First-principles data

| Crystal | Symmetry | Theory | Result |
|---|---|---|---|
| triclinic In2Bi2S3O3 | No. 1 | r²SCAN | unit cell volume (Z = 1) 206.7 Å³ |
| CuCd3Cl8 | C2/m | r²SCAN+U+rVV10 | conventional cell volume (24 atoms) 568.3 Å³ |
| tetragonal AgBaGe | No. 129 | r²SCAN+SOC | volume of the unit cell (6 atoms) 167.6 Å³ |
| rhombohedral AuRb2Cs3SbP | No. 160 | r²SCAN | unit cell volume (hexagonal axes) 958.3 Å³; number of formula units Z 3 |
| rhombohedral InYN2 | No. 166 | GGA-PBEsol | unit-cell volume (hexagonal axes) 160.5 Å³; number of formula units Z 3 |
| orthorhombic VNa2KO4 | No. 63 | r²SCAN | conventional cell volume 505.6 Å³; number of formula units Z 4 |
| orthorhombic ZrHf3CN3 | No. 38 | GGA-PBE | volume of the unit cell 192.2 Å³; number of formula units Z 2 |
| orthorhombic Ru2WV3 | No. 65 | r²SCAN | volume of the conventional unit cell 328.5 Å³; number of atoms in the cell 24; volume per atom 13.69 Å³ |